Simulation summary

compound  symmetry  functional  remark  result
ScSbSe2S  Pnma  DFT-r2SCAN  -  unit cell volume (20 atoms) 524.4 Å³; volume per atom 26.22 Å³
C15 LuRh2  -  AM05  -  cell volume 399.8 Å³; number of atoms in the cell 24
Mn14FeGa  Amm2  DFT-PBEsol  doubtful  cell volume 337.4 Å³; number of formula units Z 2
cubic inverse perovskite Ca3GeO  -  r2SCAN+rVV10  -  conventional cell volume (5 atoms) 103.0 Å³
MnReNi4In2  #123  SevenNet-l3i5 (machine-learned potential)  -  volume of the conventional unit cell 112.3 Å³; number of formula units Z 1
W2Ru2CN  #44  DFT-r2SCAN  -  cell volume V (Z = 2) 143.6 Å³
In5GaAs6  #156  PET-MAD-S 1.6 (machine-learned potential)  -  conventional cell volume (12 atoms) 330.2 Å³
Ti4NbCN4  #160  DFT-r2SCAN  -  volume of the conventional unit cell (hexagonal axes, 30 atoms) 295.8 Å³
Sr2Ru2CP2  #12  PET-OMat-S (machine-learned potential)  -  volume of the conventional unit cell (Z = 2) 268.3 Å³
IrCu2Al3  #123  PET-OMAD-S (machine-learned potential)  -  cell volume 78.34 Å³; number of formula units Z 1
V2S5  P21/m  PET-MAD-S 1.6+D3(BJ) (machine-learned potential)  -  unit cell volume 278.7 Å³; number of atoms in the cell 14; volume per atom 19.91 Å³
InAlPSb  #26  MS1  -  conventional cell volume 218.5 Å³; number of formula units Z 2